Crystal & Symmetry & Method & Remark & Result \\
\hline
Nb$_{3}$O & R$\bar{3}$c & DFT (r2SCAN) & - & unit cell volume (hexagonal axes, 24 atoms) 357.4 Å³ \\
PtAl$_{3}$ & P6$_{3}$/mmc & DFT (PBEsol) & - & volume of the unit cell 126.4 Å³; number of atoms in the cell 8; volume per atom 15.80 Å³ \\
LiCu$_{3}$O$_{2}$ & Pn$\bar{3}$m & DFT (PBEsol) & - & unit cell volume (Z = 2) 124.7 Å³ \\
Ag$_{2}$ScGaS$_{4}$ & I$\bar{4}$ & DFT (r2SCAN) & - & unit cell volume (16 atoms) 365.8 Å³; volume per atom 22.86 Å³ \\
Cd$_{2}$SeTe & P3m1 & DFT (PBE) & - & unit cell volume 132.0 Å³; number of formula units Z 1 \\
Ta$_{2}$Si & I4/mcm & DFT (PBE) & - & volume of the conventional unit cell 194.6 Å³; number of atoms in the cell 12 \\
In$_{2}$SeS & P4/mmm & DFT (r2SCAN) & - & unit cell volume 95.55 Å³; number of atoms in the cell 4 \\
BaCdGa$_{3}$ & F222 & DFT (r2SCAN) & - & volume of the conventional unit cell 474.2 Å³; number of formula units Z 4; volume per atom 23.71 Å³ \\
zinc-blende GaAs & F-43m & DFT-LDA & - & unit cell volume (8 atoms) 176.7 Å³ \\
ZnSiO$_{3}$ & Ibam & DFT (PBEsol) & - & volume of the conventional unit cell 281.4 Å³; number of formula units Z 4 \\
LiIrAs$_{2}$O$_{6}$ & R3 & MACE-MPA-0 (machine-learned potential) & doubtful: it relaxed to a cell whose proportions differ from the given one's by over 8% & unit cell volume (hexagonal axes) 405.4 Å³; number of atoms in the cell 30; volume per atom 13.51 Å³ \\
Cu$_{8}$Cd$_{3}$Sn$_{4}$NbTe$_{8}$Se$_{8}$ & Cm & r2SCAN+rVV10 & - & cell volume V 1724 Å³; number of atoms in the cell 64 \\
Sr3ZrSn2O9 & Cmmm & DFT (r2SCAN) & - & unit cell volume 412.0 Å³; number of formula units Z 2 \\
MgNb$_{4}$Ru$_{5}$ & P4/mmm & DFT (r2SCAN) & - & unit-cell volume (Z = 1) 157.0 Å³; volume per atom 15.70 Å³ \\
NbMo & Imma & DFT (r2SCAN) & - & unit cell volume 133.7 Å³; number of formula units Z 4 \\
Cu5ZnSe & P4/mmm & HSEsol & - & volume of the conventional unit cell (Z = 1) 94.58 Å³ \\
BaRaCaSeO$_{6}$ & F$\bar{4}$3m & PBEsol+D3(BJ) & - & unit cell volume (40 atoms) 542.2 Å³ \\
PdO$_{2}$ & R$\bar{3}$m & r2SCAN+D3(BJ) & - & volume of the unit cell (hexagonal axes) 103.5 Å³; number of formula units Z 3 \\
Hf$_{8}$In & I4/mmm & DFT (r2SCAN) & - & unit cell volume 397.3 Å³; number of formula units Z 2 \\
Cu$_{2}$NiCrF$_{7}$ & Imma & PBE+U & - & cell volume 551.3 Å³; number of formula units Z 4 \\
Zn$_{4}$S$_{3}$Se & P$\bar{4}$m2 & Stillinger-Weber (force field) & - & cell volume V (8 atoms) 164.9 Å³ \\
SnPb$_{3}$SSe$_{3}$ & Pmm2 & PET-OMat-S (machine-learned potential) & - & unit cell volume (8 atoms) 232.6 Å³ \\
V$_{2}$NPO & P2/m & DFT (PBE) & - & cell volume V 74.73 Å³; number of atoms in the cell 5 \\
InMgSiN$_{3}$ & Cc & PET-OMat-S+D3(BJ) (machine-learned potential) & - & cell volume V (24 atoms) 289.8 Å³ \\